Computed values

Formula & Symmetry & Theory & Remark & Result \\
\hline
Cd$_2$BeSe$_3$ & Cmc2$_1$ & r2SCAN+rVV10 & - & total magnetic moment 0.00 μB per formula unit \\
half-Heusler ZrPdSn & - & r²SCAN & - & total magnetic moment 0.00 μB per formula unit \\
NiCoSe4 & P21/c & r²SCAN & - & net moment per formula unit 1.00 μB \\
NaWO$_3$ & Pm-3m & r²SCAN & - & magnetic moment per formula unit 0.00 μB \\
CaMnTeO6 & P312 & r2SCAN+U & - & net moment 0.00 μB per formula unit \\
TiOsFeAl & F-43m & AM05+SOC & another spin order may be lower & total magnetic moment 0.77 μB/formula unit \\
Y$_2$MgO$_4$ & P2$_1$/c & r²SCAN & - & magnetic moment 0.00 μB per formula unit \\
Co$_2$VAsO$_7$ & Cm & PBE+U & - & magnetic moment 0.00 μB per formula unit \\
BaCu$_2$O$_3$ & Cmmm & r²SCAN & - & magnetic moment per formula unit 0.00 μB \\
Sr$_3$AcFe$_2$O$_8$ & Amm2 & r2SCAN+U & - & total magnetic moment 0.00 μB/formula unit \\
D03 Mn$_3$Ga & - & optB86b-vdW & - & total magnetic moment 0.04 μB/formula unit \\
Li$_3$Y$_2$InF$_{12}$ & C2/c & r²SCAN & - & net moment 0.00 μB/formula unit \\